[r2SCAN meta-GGA] SrGe2 (strontium digermanide) (P63mc): mean Bader basin volume (Sr) = 20.5 Å³, mean Bader basin volume (Ge) = 28.8 Å³
[r2SCAN meta-GGA] YSc3Se4 (Cmmm): mean Bader basin volume (Y) = 15.4 Å³, mean Bader basin volume (Sc) = 11.8 Å³, mean Bader basin volume (Se) = 29.8 Å³
[r2SCAN meta-GGA] PbVOF5 (Pbcm): mean Bader basin volume (Pb) = 20.9 Å³, mean Bader basin volume (V) = 6.2 Å³, mean Bader basin volume (O) = 16.4 Å³, mean Bader basin volume (F) = 13.6 Å³
[r2SCAN meta-GGA] ordered Ba0.5Ca0.5Cu5 (Pmmm): mean Bader basin volume (Ba) = 23.3 Å³, mean Bader basin volume (Ca) = 13.2 Å³, mean Bader basin volume (Cu) = 15.1 Å³
[r2SCAN meta-GGA] U2Ir3Si5 (Ibam): mean Bader basin volume (U) = 19.6 Å³, mean Bader basin volume (Ir) = 22.2 Å³, mean Bader basin volume (Si) = 12.4 Å³
[r2SCAN meta-GGA] LiGaOS (Pmc21): mean Bader basin volume (Li) = 3.6 Å³, mean Bader basin volume (Ga) = 10.3 Å³, mean Bader basin volume (O) = 17.0 Å³, mean Bader basin volume (S) = 31.1 Å³
[r2SCAN meta-GGA] Zr4ZnGa (P4/mcc): mean Bader basin volume (Zr) = 19.6 Å³, mean Bader basin volume (Zn) = 20.8 Å³, mean Bader basin volume (Ga) = 21.7 Å³
[r2SCAN+rVV10] ordered Sn0.8Ge0.2Te0.8Se0.2 (R3m): mean Bader basin volume (Sn) = 25.6 Å³, mean Bader basin volume (Ge) = 21.1 Å³, mean Bader basin volume (Te) = 36.7 Å³, mean Bader basin volume (Se) = 29.7 Å³
[r2SCAN meta-GGA] Sr2Au5Sn2 (C2/m): mean Bader basin volume (Sr) = 19.5 Å³, mean Bader basin volume (Au) = 28.9 Å³, mean Bader basin volume (Sn) = 22.6 Å³
[r2SCAN meta-GGA] YPt3Al2 (P63/mmc): mean Bader basin volume (Y) = 14.1 Å³, mean Bader basin volume (Pt) = 25.4 Å³, mean Bader basin volume (Al) = 6.1 Å³
[r2SCAN+U] NaGaUCl6 (P-31c): mean Bader basin volume (Na) = 9.3 Å³, mean Bader basin volume (Ga) = 25.0 Å³, mean Bader basin volume (U) = 19.1 Å³, mean Bader basin volume (Cl) = 35.4 Å³
[r2SCAN meta-GGA] LuCd2 (P6/mmm): mean Bader basin volume (Lu) = 17.8 Å³, mean Bader basin volume (Cd) = 25.7 Å³